Computed values

r²SCAN+U run on infinite-layer FeSrO₂, at T = 600 K finished: upper cut-off frequency enclosing 50% of the integrated spectral thermal conductivity κ(ω) = 108 cm^-1, upper cut-off frequency enclosing 90% of the integrated spectral thermal conductivity κ(ω) = 360 cm^-1
r²SCAN+rVV10 run on film of L21 Co₂FeGa (100) on tetragonal BaTiO₃ (100), coincidence cell 2 finished: shortest distance across the interface = 1.87 angstrom, interface dipole potential = -0.332 eV
r²SCAN+rVV10 run on Li₂Cs₃Te₂ [No. 139] finished: ρ_calc = 3.76 g cm⁻³, energy above the convex hull of competing phases = 44 meV atom⁻¹, E_coh per atom = 2.56 eV/atom, density of states at the Fermi energy = 0.21 per eV per atom
r2SCAN run on Al₆Zr₂Y [No. 191] finished: density of states within about 0.2 eV of the Fermi energy = 0.319 states/eV per atom
r²SCAN+rVV10 run on ZrSnSe4 [Cmc21] finished: electron band mass = 0.61 m0
HSE06+SOC run on Au₂PtF₆ [No. 14], holes finished: peak τ-scaled power factor σS²/τ at 300 K = 24 ×10¹⁰ W/(m K² s), peak τ-scaled power factor σS²/τ at 600 K = 48 ×10¹⁰ W/(m K² s), peak τ-scaled power factor σS²/τ at 900 K = 62 ×10¹⁰ W/(m K² s)
r²SCAN with HSE06 band edges run on NiPt on amorphous Al2O3 (remark: a learned potential made the glass; doubtful) finished: Schottky barrier height for holes = 3.248 eV
r²SCAN with HSE06 band edges run on InYF₆ [No. 225], Mg_Y center (remark: further charges may be stable) finished: N_unpaired (q = 0) = 1, N_unpaired (q = -1) = 0.00
r²SCAN with HSE06 band edges run on monoclinic Sc₂O₃, Mn_Sc center, 4i, frac. coords. 0.47 0 0.18, growth conditions minimizing the defect's E_form (remark: further charges may be stable) finished: E_f(q = +1, E_F = E_VBM) = -2.18 eV, E_f(q = -1, E_F = E_VBM) = 3.55 eV
r²SCAN+rVV10 run on film of cubic AlSb (110) on rhombohedral CuAlO₂ (011̄2) finished: work of separation W_sep = 0.98 J/m^2, shortest distance across the interface = 1.92 angstrom, interface dipole potential = 1.17 eV
r²SCAN+rVV10 with HSE06 band edges run on YSbS3 [P21/m], Sb on S's site, site 2e at 0.46 0.25 0.33, in the growth that favours it most finished: E_f(q = +1, E_F = E_VBM) = 0.47 eV, E_f(q = 0, E_F = E_VBM) = 1.52 eV, E_f(q = -1, E_F = E_VBM) = 2.13 eV
r2SCAN run on LaVO4 [I41/a], at 300 K finished: cubic anharmonic force as a percentage of the harmonic force at classical thermal displacements = 15, 4ph percentage of the scattering rate of heat-carrying modes = 4, percentage of lattice thermal conductivity from wave-like tunnelling = 7
MS-B86bl run on C3F5AuClN [P21/m] finished: electron band mass = 2.98 m0
r²SCAN+rVV10 run on Ba2GdO3I [P4/nmm] finished: E_exf = 18.9 meV/Å², exfoliation energy without dispersion correction = 4.4 meV/Å²
r2SCAN run on ZnAu₆Ti₅ [No. 71] finished: net spin moment with SOC = 5.32 μB per formula unit
HSE06 run on SrO₂H₂ [No. 62] finished: theoretical band gap = 5.92 eV
r2SCAN run on TbTm3(PO4)4 [Cm] finished: electron band mass = 1.70 m0
r2SCAN run on cassiterite (SnO₂) (remark: doubtful: two programs disagree under PBEsol) finished: theoretical band gap = 1.73 eV; vs measured: band gap = 3.64 eV
r2SCAN run on AlMnSm₃S₇ [No. 173] finished: atomic volume = 21.6 Å³/atom
r2SCAN run on Y₄N₂Te₃ [No. 58] finished: B_0 = 65 GPa
r²SCAN with HSE06 band edges run on wurtzite AlN [No. 186], Ta_Al center finished: (+2/+1) level relative to the valence band maximum = 3.46 eV, (+2/+1) level's depth below the conduction band minimum = 2.14 eV, (+1/0) level relative to the valence band maximum = 4.14 eV, (+1/0) level's depth below the conduction band minimum = 1.46 eV, (0/-1) level relative to the valence band maximum = 5.48 eV, (0/-1) level's depth below the conduction band minimum = 0.12 eV
the learned potential PET-MAD, at its own relaxed structure and not DFT's run on Au2Al [Fm-3m] finished: volume V after geometry optimisation with a machine-learned force field = 18.50 Å³/atom, ML-potential energy of formation for structures optimised with the same potential = -0.292 eV/atom, formation energy with respect to competing phases, with relaxations and energies from the same ML interatomic potential = 27 meV atom⁻¹; vs measured: Au2Al (γ): formation enthalpy = -104.7 kJ/mol
r2SCAN run on Mo2C [P-31m], at 300 K finished: median phonon mean free path for heat conduction = 58 nm, thermal-conductivity-weighted median phonon group velocity = 3.2 km/s, median heat-carrier lifetime = 20 ps
r²SCAN, for the best-conducting or the mean polarisation run on ZnBa₂Si₃ [No. 69] (remark: above a zero of ε1 at 0.68 eV that is too damped to count) finished: E_pl of the lowest plasmon mode (best-conducting or average polarization) = 11.31 eV
HSE06 run on NdSO₅H [No. 14], Oᵢ center (remark: 4f levels left out) finished: (+2/+1) level relative to the valence band maximum = 0.95 eV, (+2/+1) level's depth below the conduction band minimum = 6.44 eV, (+1/0) level relative to the valence band maximum = 2.10 eV, (+1/0) level's depth below the conduction band minimum = 5.28 eV, (0/-2) level relative to the valence band maximum = 3.51 eV, (0/-2) level's depth below the conduction band minimum = 3.88 eV
r²SCAN with HSE06 band edges run on Pd₅In₃ on ZnSe (001) (remark: this method failed its lab check) finished: Schottky barrier height for electrons = 1.12 eV, Schottky barrier height for holes = 1.17 eV
r²SCAN+U run on MgNi2O4 [Cm] finished: per-atom electron population of the occupied Ni(3d) states = 8.0, occupied Ni 3d band center relative to the Fermi level = -3.84 eV, per-atom electron population of the occupied O(2p) states = 5.1, occupied O 2p band center relative to the Fermi level = -3.65 eV
r2SCAN run on SrZr3N4 [R-3m] (remark: metallic, and in good metals electrons carry most of the heat) finished: Pugh's ratio B/G = 1.46, longitudinal sound velocity v_L = 7.74 km/s, shear wave velocity = 4.64 km/s, average acoustic velocity = 5.13 km/s, characteristic Debye temperature Θ = 646 K, minimum lattice thermal conductivity = 1.7 W/(m K)
HSE06, on the structure from r²SCANh run on CuNbN2 [R-3m] finished: high-frequency dielectric constant (HSE06) = 11.79
r2SCAN run on SnInRh₂Sr [No. 129] finished: density of states at the Fermi level = 0.45 per eV per atom
r2SCAN run on Ag₂PtCa₅ [No. 55] finished: ε_2 at 0.5 eV excluding the intraband (Drude) term = 63, ε_2 at 0.75 eV excluding the intraband (Drude) term = 47, ε_2 at 1 eV excluding the intraband (Drude) term = 35, ε_2 at 1.25 eV excluding the intraband (Drude) term = 24, ε_2 at 1.5 eV excluding the intraband (Drude) term = 17, ε_2 at 2 eV excluding the intraband (Drude) term = 7.8
HSE06 run on LuRbO₂ [No. 194], (112̄0) surface, 6.8 Å thin film finished: E_surf = 0.85 J/m^2